Simulation summary

compound & space group & system & method & remark & result \\
\hline
ZnInGaO$_4$ & R3m, No. 160 & P dopant on an O site, site 3a at 0 0 0.1 & r²SCAN with HSE06 band edges & further charges may be stable & charge-state transition level (+1/-1) referenced to the VBM 2.96 eV; charge-state transition level (+1/-1) under the CBM 0.05 eV \\
β1-Cu3Al & Fm-3m & dilute Ga solute & r2SCAN & it replaces Al; with a chemical potential of -0.61 eV for the replaced atom & ΔH$_{sol}$ (elemental solute reference) -0.22 eV \\
Sc$_2$SiTe & R$\bar{3}$m, No. 166 & - & HSE06 & - & mean free path above which phonons carry half of the heat at 300 K (Boltzmann transport, HSE06) 30.8 nm; τ$_{4ph}$⁻¹/τ$_{tot}$⁻¹ for heat-carrying phonons at T = 300 K (HSE06, Boltzmann equation) 6.9 % \\
Ra$_3$GaN$_3$ & P6$_3$/m, No. 176 & - & r²SCAN+rVV10 & - & average QTAIM charge of Ra 1.36 e; average QTAIM charge of Ga 1.12 e; average QTAIM charge of N -1.73 e \\
Li$_4$CaCu$_3$F$_{12}$ & Im$\bar{3}$, No. 204 & - & HSE06 & - & calculated direct band gap 5.74 eV \\
amorphous Hf$_{0.5}$La$_{0.34}$Al$_{0.16}$O$_{1.25}$N$_{0.33}$ & - & - & r²SCAN+rVV10 & a learned potential made the glass & specific mass 7.54 g/cc \\
Hg$_5$Se$_2$Te$_3$ & I$\bar{4}$m2, No. 119 & - & Stillinger-Weber (force field) & - & elastic stiffness c44 19.25 GPa; isotropic Poisson ratio (VRH) 0.345; polycrystalline longitudinal sound velocity 2.857 km/s; v$_t$ (polycrystal) 1.389 km/s; θ$_D$ from elastic constants 147.3 K \\
SrMnF6 & R-3 & - & HSE06 & - & high-frequency relative permittivity 2.30; refractive index (RI) 1.52; optical anisotropy Δn 0.015; optical reflectivity at photon energies below E$_g$ 0.042; electronic part of the polarisability (α$_{el}$) 8.36 Å³ per formula unit \\
La$_3$PdIn$_{12}$ & P4/mmm, No. 123 & - & r2SCAN & - & plasma energy 3.94 eV; RMS Fermi velocity 6.02 ×10⁵ m/s; ρ$_0$ × λ 20.5 ×10⁻¹⁶ Ω m²; ω$_p$,min 3.24 eV; ħω_p (max) 4.24 eV; product of resistivity and electron mean free path along the most favourable axis 17.9 ×10⁻¹⁶ Ω m² \\
AuGaTe2 & Ibam & - & r²SCAN+rVV10 & - & principal component of the electric field gradient at the gallium site 0.40 ×10²¹ V/m²; η$_Q$(Ga) 0.98; size of the Ga NMR quadrupolar coupling C$_Q$ 1.66 MHz; highest-frequency Ga NQR line 0.955 MHz; principal component of the electric field gradient at the tellurium site -16.1 ×10²¹ V/m² \\
YIrZn$_{11}$ & C2/m, No. 12 & - & r2SCAN & - & unscreened Drude plasma energy 4.37 eV; lowest bare plasma energy over all polarisations 3.72 eV; position of the lowest plasmon resonance 13.39 eV; −ε$_1$/ε$_2$ at 633 nm 0.52; solar absorptance at zero transmittance 34 %; daylight transmission at 10 nm thickness 26 % \\
TaIr$_5$ & Cmmm, No. 65 & +0.75% biaxial strain in the (001) plane & PBEsol & - & atomic volume 15 Å3/atom \\
InCrF6 & R-3 & at 300 K & r²SCAN+U & - & κ$_{lat}$ 6.4 W/(m·K); lattice thermal conductivity κ$_{pure}$ of isotopically pure material 6.4 W/(m·K); κ$_{lat}$ (grain size 100 nm) 4.5 W/(m·K); lattice thermal diffusivity 2.5 mm²/s; isochoric heat capacity per unit volume 2.60 MJ/(m³ K); heat-capacity-weighted anharmonic linewidth-to-frequency ratio in percent 2.7 \\
Cs3Rb(SeO3)2 & P-3m1 & - & r²SCAN+rVV10 & - & net magnetic moment μ 0.0 μ_B/atom \\
Y$_6$Ag$_5$Au & Cmmm, No. 65 & - & r2SCAN & - & rigidity modulus 30.7 GPa; tensile modulus 81.2 GPa; transverse contraction ratio 0.32; volumetric mass density 7.43 g/cc; bulk modulus B 76.1 GPa; elastic anisotropy index Aᵁ 0.08 \\
MnZr$_2$TaO$_8$ & C2/m, No. 12 & - & r²SCAN+U & - & conduction-band effective mass along b 0.69 m_0; electron effective mass m$_e$* at 21° from the (001) normal 3.0 m_0; conduction-band effective mass at 21° from [10$\bar{1}$] 24 m_0 \\
SrScCu2 & P4/mmm & - & r2SCAN & - & CIE L* 73; redness (a*) -2; CIE b* 8; chroma in the CIE L*a*b* colour space 8 \\
LaIrIn$_2$ & Cmcm, No. 63 & - & HSE06 & - & ΔE$_f$ -0.7 eV atom⁻¹ \\
In7AsSb6 & I-4m2 & - & HISS+SOC & - & calculated E$_g$ (direct) 0.223 eV \\
Ta$_6$Co$_7$ & R$\bar{3}$m, No. 166 & - & r2SCAN & - & volumetric mass density 14.2 g/cc \\
BaAg2SnSe4 & I222 & Ag vacancy, in the growth that favours it most & r²SCAN+rVV10 with HSE06 band edges & - & formation energy for E$_F$ in the middle of the band gap -0.43 eV \\
Cu$_2$MgSiS$_4$ & I$\bar{4}$2m, No. 121 & - & r2SCAN & - & principal component of the electric field gradient at the copper site -0.83 ×10²¹ V/m²; η$_Q$(Cu) 0.00; size of the Cu NMR quadrupolar coupling C$_Q$ 4.40 MHz; highest-frequency Cu NQR line 2.20 MHz; principal component of the electric field gradient at the magnesium site 1.36 ×10²¹ V/m²; η$_Q$(Mg) 0.00 \\
MnH2S2 & C2/m & - & r²SCAN+rVV10 & - & minimum H–H interatomic distance 0.75 angstrom; d$_{NN}$(Mn–S) 2.33 angstrom \\
Sr$_5$Nb$_4$O$_{15}$ & P$\bar{3}$c1, No. 165 & - & r2SCAN & - & d$_{NN}$(Nb–O) 1.85 angstrom; d$_{NN}$(Sr–O) 2.54 angstrom \\
GdNi2Sn & Fm-3m & (110) surface, slab: large & BEEF-vdW, on RPBE's structures & - & ΔE$_{ads}$ of H* (DFT, BEEF-vdW) -0.55 eV \\
Mg2NiTa2O8 & C2/c & (100) surface, ending in Mg over O, from the bulk band edges & r²SCAN+U & - & surface ionization potential (IP) 5.9 eV \\
SrZnSn2 & P21/m & (010) surface, 13.5 Å film & HSE06 & doubtful: it includes the strain energy of another functional's geometry & surface formation energy 0.6 J m-2 \\
BaPd(SO$_4$)$_2$ & C2/m, No. 12 & F dopant on an O site, site 4i at 0.36 0 0.03 & r²SCAN with HSE06 band edges & - & free-to-bound emission linewidth at 300 K (hole capture in charge state 0) 0.58 eV \\
BiAlO$_3$ & R3m, No. 160 & - & r2SCAN & - & atomic volume 11 Å3/atom \\
CGaSc2V & P4/mmm & - & r2SCAN & - & absorption cross section per unit volume of a small sphere in water from 400 to 700 nm 12 μm²/μm³; absorption cross section per unit volume of a small sphere in water from 700 to 1350 nm 3.8 μm²/μm³ \\
BaMgO$_2$ & Cmcm, No. 63 & Cr dopant on a Mg site, in the growth that favours it most & r²SCAN with HSE06 band edges & - & E$_f$(q = +4, E$_F$ = E$_{VBM}$) -5.88 eV; E$_f$(q = +3, E$_F$ = E$_{VBM}$) -5.74 eV; E$_f$(q = +2, E$_F$ = E$_{VBM}$) -4.96 eV; E$_f$(q = +1, E$_F$ = E$_{VBM}$) -2.33 eV; E$_f$(q = 0, E$_F$ = E$_{VBM}$) 1.21 eV; E$_f$(q = -1, E$_F$ = E$_{VBM}$) 5.21 eV \\
CaYAlO$_4$ & I4mm, No. 107 & - & r2SCAN & - & largest linear electro-optic coefficient 2.80 pm/V; maximum electro-optic figure of merit n³r 21.5 pm/V; maximum electro-optic figure of merit n³r/ε (ε along the field) 1.37 pm/V \\